Formula	Space group	Functional	Result
Co6InAs4	P-6m2, hexagonal	DFT (r2SCAN)	11 component of the elastic stiffness tensor in Voigt notation 238 GPa; 12 component of the elastic stiffness tensor in Voigt notation 124 GPa; 13 component of the elastic stiffness tensor in Voigt notation 97.5 GPa; 33 component of the elastic stiffness tensor in Voigt notation 207 GPa; 44 component of the elastic stiffness tensor in Voigt notation 41.7 GPa
ZnInSb2	I-42d	r²SCAN+rVV10	11 component of the elastic stiffness tensor in Voigt notation 52.7 GPa; 12 component of the elastic stiffness tensor in Voigt notation 45.5 GPa; 13 component of the elastic stiffness tensor in Voigt notation 46.7 GPa; 33 component of the elastic stiffness tensor in Voigt notation 52.8 GPa; 44 component of the elastic stiffness tensor in Voigt notation 11.8 GPa; 66 component of the elastic stiffness tensor in Voigt notation 7.2 GPa
CoMn(PO4)2	P21/m, monoclinic	r²SCAN+U	11 component of the elastic stiffness tensor in Voigt notation 130 GPa; 12 component of the elastic stiffness tensor in Voigt notation 14.0 GPa; 13 component of the elastic stiffness tensor in Voigt notation 42.5 GPa; 22 component of the elastic stiffness tensor in Voigt notation 191 GPa; 23 component of the elastic stiffness tensor in Voigt notation 6.9 GPa; 33 component of the elastic stiffness tensor in Voigt notation 154 GPa
PtS4F	P-1, triclinic	r²SCAN+rVV10	45 component of the elastic stiffness tensor in Voigt notation 0.3 GPa; 46 component of the elastic stiffness tensor in Voigt notation 0.7 GPa; 56 component of the elastic stiffness tensor in Voigt notation 0.0 GPa
Ca2AgAu3Al4	P-4m2, tetragonal	DFT (r2SCAN)	11 component of the elastic stiffness tensor in Voigt notation 125 GPa; 12 component of the elastic stiffness tensor in Voigt notation 50.7 GPa; 13 component of the elastic stiffness tensor in Voigt notation 74.8 GPa; 33 component of the elastic stiffness tensor in Voigt notation 128 GPa; 44 component of the elastic stiffness tensor in Voigt notation 32.1 GPa; 66 component of the elastic stiffness tensor in Voigt notation 26.5 GPa
C9H10N4S2	P-1	r²SCAN+rVV10	24 component of the elastic stiffness tensor in Voigt notation 0.6 GPa; 25 component of the elastic stiffness tensor in Voigt notation -1.9 GPa; 26 component of the elastic stiffness tensor in Voigt notation 1.1 GPa; 34 component of the elastic stiffness tensor in Voigt notation 1.5 GPa; 35 component of the elastic stiffness tensor in Voigt notation -2.7 GPa; 36 component of the elastic stiffness tensor in Voigt notation 2.2 GPa
C26H10F2N4S2	P-1, triclinic	r²SCAN+rVV10	11 component of the elastic stiffness tensor in Voigt notation 23.5 GPa; 12 component of the elastic stiffness tensor in Voigt notation 7.1 GPa; 13 component of the elastic stiffness tensor in Voigt notation 5.2 GPa; 22 component of the elastic stiffness tensor in Voigt notation 24.8 GPa; 23 component of the elastic stiffness tensor in Voigt notation 12.4 GPa; 33 component of the elastic stiffness tensor in Voigt notation 37.4 GPa
UCuSn	P63/mmc, hexagonal	DFT (r2SCAN)	11 component of the elastic stiffness tensor in Voigt notation 157 GPa; 12 component of the elastic stiffness tensor in Voigt notation 57.8 GPa; 13 component of the elastic stiffness tensor in Voigt notation 52.4 GPa; 33 component of the elastic stiffness tensor in Voigt notation 85.4 GPa; 44 component of the elastic stiffness tensor in Voigt notation 48.6 GPa
BaRhZnIn2	P4/mmm	DFT (r2SCAN)	11 component of the elastic stiffness tensor in Voigt notation 170 GPa; 12 component of the elastic stiffness tensor in Voigt notation 16.2 GPa; 13 component of the elastic stiffness tensor in Voigt notation 16.3 GPa; 33 component of the elastic stiffness tensor in Voigt notation 139 GPa; 44 component of the elastic stiffness tensor in Voigt notation 19.1 GPa; 66 component of the elastic stiffness tensor in Voigt notation 12.3 GPa
Sr2Zn3Ga2	C2/m, monoclinic	DFT (r2SCAN)	46 component of the elastic stiffness tensor in Voigt notation 4.8 GPa
G-phase Sc6Ni7Al16	-	DFT (r2SCAN)	11 component of the elastic stiffness tensor in Voigt notation 211 GPa; 12 component of the elastic stiffness tensor in Voigt notation 79.7 GPa; 44 component of the elastic stiffness tensor in Voigt notation 94.8 GPa
CaNiSb	Pnma, orthorhombic	DFT (r2SCAN)	44 component of the elastic stiffness tensor in Voigt notation 57.1 GPa; 55 component of the elastic stiffness tensor in Voigt notation 46.1 GPa; 66 component of the elastic stiffness tensor in Voigt notation 41.5 GPa